| formula | symmetry | theory | result |
|---|---|---|---|
| InPbO₂ | P4/mmm, tetragonal | DFT (PBEsol) | cell volume V 64.10 Å³; number of formula units Z 1 |
| C54 niobium disilicide | - | CHGNet 0.3.0 (machine-learned potential) | volume of the conventional unit cell 353.0 Å³; number of atoms in the cell 24 |